[PET-OMAD-S (machine-learned potential)] LaB6 (Pm-3m): conventional cell volume (Z = 1) = 72.30 Å³
[GGA-PBEsol] RuBaP (P4/nmm): conventional cell volume (6 atoms) = 157.1 Å³
[GGA-PBE] NdNiGe (Pnma): conventional cell volume = 230.5 Å³, number of atoms in the cell = 12
[GGA-PBE] Ni2PrSb2 (I4/mmm) (remark: not the ground state): conventional cell volume = 205.9 Å³, number of atoms in the cell = 10